{"compound": "magnesium chromium nitride (Mg₃CrN₄)", "space_group": "#31", "method": "r2SCAN meta-GGA", "phonon contribution to the entropy (T = 50 K) [J/(mol K)]": 3.2, "phonon contribution to the entropy (T = 100 K) [J/(mol K)]": 19.2, "phonon contribution to the entropy (T = 200 K) [J/(mol K)]": 67.2, "phonon contribution to the entropy (T = 298 K) [J/(mol K)]": 115.2, "phonon contribution to the entropy (T = 600 K) [J/(mol K)]": 227.2, "phonon contribution to the entropy (T = 1000 K) [J/(mol K)]": 322.4}
{"compound": "podlesnoite (BaCa₂(CO₃)₂F₂)", "method": "r2SCAN meta-GGA", "phonon contribution to the entropy (T = 50 K) [J/(mol K)]": 18, "phonon contribution to the entropy (T = 100 K) [J/(mol K)]": 72, "phonon contribution to the entropy (T = 200 K) [J/(mol K)]": 181, "phonon contribution to the entropy (T = 298 K) [J/(mol K)]": 264, "phonon contribution to the entropy (T = 600 K) [J/(mol K)]": 442, "phonon contribution to the entropy (T = 1000 K) [J/(mol K)]": 593}
{"compound": "6H-perovskite Ba₃TiIr₂O₉", "method": "r2SCAN meta-GGA", "phonon contribution to the entropy (T = 50 K) [J/(mol K)]": 30, "phonon contribution to the entropy (T = 100 K) [J/(mol K)]": 100, "phonon contribution to the entropy (T = 200 K) [J/(mol K)]": 240, "phonon contribution to the entropy (T = 298 K) [J/(mol K)]": 352, "phonon contribution to the entropy (T = 600 K) [J/(mol K)]": 586, "phonon contribution to the entropy (T = 1000 K) [J/(mol K)]": 771}
{"compound": "delafossite CuCoO2", "space_group": "R-3m", "method": "r²SCAN+U", "phonon contribution to the entropy (T = 50 K) [J/(mol K)]": 4.0, "phonon contribution to the entropy (T = 100 K) [J/(mol K)]": 16.0, "phonon contribution to the entropy (T = 200 K) [J/(mol K)]": 42.0, "phonon contribution to the entropy (T = 298 K) [J/(mol K)]": 66.4, "phonon contribution to the entropy (T = 600 K) [J/(mol K)]": 123.6, "phonon contribution to the entropy (T = 1000 K) [J/(mol K)]": 171.6}
{"compound": "Ho(TeO₃)Cl", "space_group": "#62", "method": "r2SCAN meta-GGA", "phonon contribution to the entropy (T = 50 K) [J/(mol K)]": 22.2, "phonon contribution to the entropy (T = 100 K) [J/(mol K)]": 60.6, "phonon contribution to the entropy (T = 200 K) [J/(mol K)]": 123.0, "phonon contribution to the entropy (T = 298 K) [J/(mol K)]": 168.6, "phonon contribution to the entropy (T = 600 K) [J/(mol K)]": 261.6, "phonon contribution to the entropy (T = 1000 K) [J/(mol K)]": 334.8}
{"compound": "ThNF", "space_group": "R-3m", "method": "r2SCAN meta-GGA", "phonon contribution to the entropy (T = 50 K) [J/(mol K)]": 5.4, "phonon contribution to the entropy (T = 100 K) [J/(mol K)]": 20.1, "phonon contribution to the entropy (T = 200 K) [J/(mol K)]": 49.2, "phonon contribution to the entropy (T = 298 K) [J/(mol K)]": 72.6, "phonon contribution to the entropy (T = 600 K) [J/(mol K)]": 119.7, "phonon contribution to the entropy (T = 1000 K) [J/(mol K)]": 156.9}
{"compound": "SrCaAuSb", "space_group": "F-43m", "method": "r²SCAN+rVV10", "phonon contribution to the entropy (T = 50 K) [J/(mol K)]": 44.8, "phonon contribution to the entropy (T = 100 K) [J/(mol K)]": 94.4, "phonon contribution to the entropy (T = 200 K) [J/(mol K)]": 156.8, "phonon contribution to the entropy (T = 298 K) [J/(mol K)]": 195.2, "phonon contribution to the entropy (T = 600 K) [J/(mol K)]": 264.4, "phonon contribution to the entropy (T = 1000 K) [J/(mol K)]": 315.2}
{"compound": "KAlP₄O₁₂", "space_group": "#12", "method": "r2SCAN meta-GGA", "phonon contribution to the entropy (T = 50 K) [J/(mol K)]": 22, "phonon contribution to the entropy (T = 100 K) [J/(mol K)]": 74, "phonon contribution to the entropy (T = 200 K) [J/(mol K)]": 184, "phonon contribution to the entropy (T = 298 K) [J/(mol K)]": 281, "phonon contribution to the entropy (T = 600 K) [J/(mol K)]": 511, "phonon contribution to the entropy (T = 1000 K) [J/(mol K)]": 716}
{"compound": "barium strontium magnesium antimonide (BaSrMgSb₂)", "space_group": "#36", "method": "r²SCAN+rVV10", "phonon contribution to the entropy (T = 50 K) [J/(mol K)]": 36.0, "phonon contribution to the entropy (T = 100 K) [J/(mol K)]": 91.5, "phonon contribution to the entropy (T = 200 K) [J/(mol K)]": 166.0, "phonon contribution to the entropy (T = 298 K) [J/(mol K)]": 213.5, "phonon contribution to the entropy (T = 600 K) [J/(mol K)]": 299.0, "phonon contribution to the entropy (T = 1000 K) [J/(mol K)]": 362.5}
{"compound": "zirconium palladium antimonide (Zr₃Pd₃Sb₄)", "space_group": "#220", "method": "r2SCAN meta-GGA", "phonon contribution to the entropy (T = 50 K) [J/(mol K)]": 45, "phonon contribution to the entropy (T = 100 K) [J/(mol K)]": 142, "phonon contribution to the entropy (T = 200 K) [J/(mol K)]": 288, "phonon contribution to the entropy (T = 298 K) [J/(mol K)]": 381, "phonon contribution to the entropy (T = 600 K) [J/(mol K)]": 552, "phonon contribution to the entropy (T = 1000 K) [J/(mol K)]": 679}
{"compound": "strontium ruthenium nitride (SrRuN₃)", "space_group": "#10", "method": "r2SCAN meta-GGA", "phonon contribution to the entropy (T = 50 K) [J/(mol K)]": 10.0, "phonon contribution to the entropy (T = 100 K) [J/(mol K)]": 33.5, "phonon contribution to the entropy (T = 200 K) [J/(mol K)]": 78.0, "phonon contribution to the entropy (T = 298 K) [J/(mol K)]": 113.0, "phonon contribution to the entropy (T = 600 K) [J/(mol K)]": 186.0, "phonon contribution to the entropy (T = 1000 K) [J/(mol K)]": 245.5}
{"compound": "barium strontium sulfide (Ba₂SrS₃)", "space_group": "#164", "method": "r²SCAN+rVV10", "phonon contribution to the entropy (T = 50 K) [J/(mol K)]": 27.0, "phonon contribution to the entropy (T = 100 K) [J/(mol K)]": 82.8, "phonon contribution to the entropy (T = 200 K) [J/(mol K)]": 167.4, "phonon contribution to the entropy (T = 298 K) [J/(mol K)]": 223.2, "phonon contribution to the entropy (T = 600 K) [J/(mol K)]": 325.8, "phonon contribution to the entropy (T = 1000 K) [J/(mol K)]": 401.4}
{"compound": "Ag2InAlSe4", "space_group": "I-4", "method": "r²SCAN+rVV10", "phonon contribution to the entropy (T = 50 K) [J/(mol K)]": 68.8, "phonon contribution to the entropy (T = 100 K) [J/(mol K)]": 145.6, "phonon contribution to the entropy (T = 200 K) [J/(mol K)]": 256.0, "phonon contribution to the entropy (T = 298 K) [J/(mol K)]": 328.8, "phonon contribution to the entropy (T = 600 K) [J/(mol K)]": 464.0, "phonon contribution to the entropy (T = 1000 K) [J/(mol K)]": 564.8}
{"compound": "lanthanum indium sulfide (LaIn₃S₆)", "space_group": "#11", "method": "r2SCAN meta-GGA", "phonon contribution to the entropy (T = 50 K) [J/(mol K)]": 40, "phonon contribution to the entropy (T = 100 K) [J/(mol K)]": 114, "phonon contribution to the entropy (T = 200 K) [J/(mol K)]": 241, "phonon contribution to the entropy (T = 298 K) [J/(mol K)]": 330, "phonon contribution to the entropy (T = 600 K) [J/(mol K)]": 498, "phonon contribution to the entropy (T = 1000 K) [J/(mol K)]": 623}
{"compound": "scandium cobalt boride (ScCoB₄)", "space_group": "#55", "method": "r2SCAN meta-GGA", "phonon contribution to the entropy (T = 50 K) [J/(mol K)]": 1.2, "phonon contribution to the entropy (T = 100 K) [J/(mol K)]": 9.0, "phonon contribution to the entropy (T = 200 K) [J/(mol K)]": 39.0, "phonon contribution to the entropy (T = 298 K) [J/(mol K)]": 70.8, "phonon contribution to the entropy (T = 600 K) [J/(mol K)]": 150.0, "phonon contribution to the entropy (T = 1000 K) [J/(mol K)]": 220.2}
{"compound": "MgCoTeO₆", "space_group": "#163", "method": "r²SCAN+U", "phonon contribution to the entropy (T = 50 K) [J/(mol K)]": 5.4, "phonon contribution to the entropy (T = 100 K) [J/(mol K)]": 24.3, "phonon contribution to the entropy (T = 200 K) [J/(mol K)]": 80.1, "phonon contribution to the entropy (T = 298 K) [J/(mol K)]": 135.0, "phonon contribution to the entropy (T = 600 K) [J/(mol K)]": 263.7, "phonon contribution to the entropy (T = 1000 K) [J/(mol K)]": 371.7}
{"compound": "barium gold scandium oxide (Ba₂AuScO₆)", "space_group": "#225", "method": "r2SCAN meta-GGA", "phonon contribution to the entropy (T = 50 K) [J/(mol K)]": 16, "phonon contribution to the entropy (T = 100 K) [J/(mol K)]": 62, "phonon contribution to the entropy (T = 200 K) [J/(mol K)]": 157, "phonon contribution to the entropy (T = 298 K) [J/(mol K)]": 232, "phonon contribution to the entropy (T = 600 K) [J/(mol K)]": 387, "phonon contribution to the entropy (T = 1000 K) [J/(mol K)]": 510}
{"compound": "sodium barium protactinium oxide (NaBa₃PaO₆)", "space_group": "#167", "method": "r2SCAN meta-GGA", "phonon contribution to the entropy (T = 50 K) [J/(mol K)]": 36, "phonon contribution to the entropy (T = 100 K) [J/(mol K)]": 111, "phonon contribution to the entropy (T = 200 K) [J/(mol K)]": 239, "phonon contribution to the entropy (T = 298 K) [J/(mol K)]": 331, "phonon contribution to the entropy (T = 600 K) [J/(mol K)]": 510, "phonon contribution to the entropy (T = 1000 K) [J/(mol K)]": 647}
{"compound": "Sr₆P₃N", "space_group": "#148", "method": "r²SCAN+rVV10", "phonon contribution to the entropy (T = 50 K) [J/(mol K)]": 47, "phonon contribution to the entropy (T = 100 K) [J/(mol K)]": 132, "phonon contribution to the entropy (T = 200 K) [J/(mol K)]": 266, "phonon contribution to the entropy (T = 298 K) [J/(mol K)]": 357, "phonon contribution to the entropy (T = 600 K) [J/(mol K)]": 525, "phonon contribution to the entropy (T = 1000 K) [J/(mol K)]": 652}
{"compound": "Li₄P₂S₆", "space_group": "#164", "method": "r2SCAN meta-GGA", "phonon contribution to the entropy (T = 50 K) [J/(mol K)]": 16, "phonon contribution to the entropy (T = 100 K) [J/(mol K)]": 71, "phonon contribution to the entropy (T = 200 K) [J/(mol K)]": 192, "phonon contribution to the entropy (T = 298 K) [J/(mol K)]": 287, "phonon contribution to the entropy (T = 600 K) [J/(mol K)]": 479, "phonon contribution to the entropy (T = 1000 K) [J/(mol K)]": 628}
{"compound": "K2MnCl6", "space_group": "Fm-3m", "method": "r²SCAN+U", "phonon contribution to the entropy (T = 50 K) [J/(mol K)]": 62.1, "phonon contribution to the entropy (T = 100 K) [J/(mol K)]": 145.8, "phonon contribution to the entropy (T = 200 K) [J/(mol K)]": 269.1, "phonon contribution to the entropy (T = 298 K) [J/(mol K)]": 351.0, "phonon contribution to the entropy (T = 600 K) [J/(mol K)]": 503.1, "phonon contribution to the entropy (T = 1000 K) [J/(mol K)]": 616.5}
{"compound": "Pt2AlCrO8", "space_group": "Immm", "method": "r2SCAN meta-GGA", "phonon contribution to the entropy (T = 50 K) [J/(mol K)]": 6, "phonon contribution to the entropy (T = 100 K) [J/(mol K)]": 30, "phonon contribution to the entropy (T = 200 K) [J/(mol K)]": 101, "phonon contribution to the entropy (T = 298 K) [J/(mol K)]": 172, "phonon contribution to the entropy (T = 600 K) [J/(mol K)]": 342, "phonon contribution to the entropy (T = 1000 K) [J/(mol K)]": 485}
{"compound": "monoclinic SiP₂O₇", "space_group": "#14", "method": "r2SCAN meta-GGA", "phonon contribution to the entropy (T = 50 K) [J/(mol K)]": 4, "phonon contribution to the entropy (T = 100 K) [J/(mol K)]": 20, "phonon contribution to the entropy (T = 200 K) [J/(mol K)]": 67, "phonon contribution to the entropy (T = 298 K) [J/(mol K)]": 115, "phonon contribution to the entropy (T = 600 K) [J/(mol K)]": 239, "phonon contribution to the entropy (T = 1000 K) [J/(mol K)]": 351}
{"compound": "barium aluminum oxide (BaAl₄O₇)", "space_group": "#62", "method": "r2SCAN meta-GGA", "phonon contribution to the entropy (T = 50 K) [J/(mol K)]": 22, "phonon contribution to the entropy (T = 100 K) [J/(mol K)]": 62, "phonon contribution to the entropy (T = 200 K) [J/(mol K)]": 143, "phonon contribution to the entropy (T = 298 K) [J/(mol K)]": 214, "phonon contribution to the entropy (T = 600 K) [J/(mol K)]": 378, "phonon contribution to the entropy (T = 1000 K) [J/(mol K)]": 520}